Calculated properties

Compound  Symmetry  Case  Theory  Remark  Result  experimental value
Ca2Pt4CuAl3  No. 115  -  r2SCAN  -  C11 154 GPa; C12 91.6 GPa; C13 106 GPa; C33 169 GPa; C44 40.9 GPa; C66 51.4 GPa  -
SrSnF6  No. 225  F interstitial (F_i), Δμ at the growth limit of lowest defect ΔH_f  r2SCAN with HSE06 band edges  -  defect formation energy of the 0 charge state for E_F at the valence band edge 1.90 eV; defect formation energy of the -1 charge state for E_F at the valence band edge 4.83 eV  -
Cmcm ZrSi2(010) on Fm-3m Au(100), fit 4  -  -  r2SCAN+rVV10  -  work of separation 2.91 J/m²; shortest film–substrate distance 2.55 Å; contact potential difference (CPD) -0.865 eV  -
Bi2WO6  Pca21  (111) surface  r2SCAN  -  specific surface energy 0.67 J/m²  -
CuRhO2  No. 194  T/K = 600  r2SCAN  -  ω at 50% κ_ph accumulation 109 cm-1; ω at 90% κ_ph accumulation 230 cm-1  -
3C-SiC  F-43m  Cr on Si's site  r2SCAN with HSE06 band edges  -  charge-state transition level (2+/+) referenced to the VBM 0.15 eV; charge-state transition level (2+/+) under the CBM 2.08 eV; charge-state transition level (+/0) referenced to the VBM 0.59 eV; charge-state transition level (+/0) under the CBM 1.64 eV  SiC (4H, P63mc): defect level below the conduction band = 0.74 eV (for Cr, donor); SiC (6H, P63mc): defect level below the conduction band = 0.54 eV (for Cr, donor)
Rb4OICl  No. 63  -  r2SCAN+rVV10  -  effective mass of holes in the a direction 0.95 m_0; c-axis hole effective mass 1.0 m_0  -
Y3TiBi5  No. 193  -  r2SCAN+rVV10  -  reflectance at 450 nm 52 %; reflectance at 550 nm 53 %; reflectance at 633 nm 56 %; reflectance at 650 nm 57 %  -
C3H6S  No. 14  -  mTASK  -  computed E_g 2.86 eV  -
P42/mnm IrO2(110) on P4/mmm K2PdCl4(001)  -  -  r2SCAN+rVV10  this method failed a lab check: work of separation  work of separation 0.29 J/m²  -
Ag(001) on Mg-ended KMgF3(001) (cubic perovskite structure)  -  -  r2SCAN+rVV10 with HSE06 band edges  -  Schottky barrier to the conduction band 4.18 eV  -
Sc6Ge2SeS3  No. 12  -  r2SCAN  -  bulk resistivity times mean free path along the axis where the product is largest 25.6 ×10⁻¹⁶ Ω m²  -